spinel Rh2MgO4, electrons
functional: HSE06 with spin–orbit coupling
maximum S²σ/τ at room temperature: 19 ×10¹⁰ W/(m K² s)
maximum S²σ/τ at 600 K: 51 ×10¹⁰ W/(m K² s)
maximum S²σ/τ at 900 K: 85 ×10¹⁰ W/(m K² s)

CsZn2HP2O8 (Cmce), holes
functional: HSE06 with spin–orbit coupling
remark: The holes are so heavy that they may hop rather than move in bands, which the calculation assumes
maximum S²σ/τ at room temperature: 9.0 ×10¹⁰ W/(m K² s)
maximum S²σ/τ at 600 K: 11 ×10¹⁰ W/(m K² s)
maximum S²σ/τ at 900 K: 10 ×10¹⁰ W/(m K² s)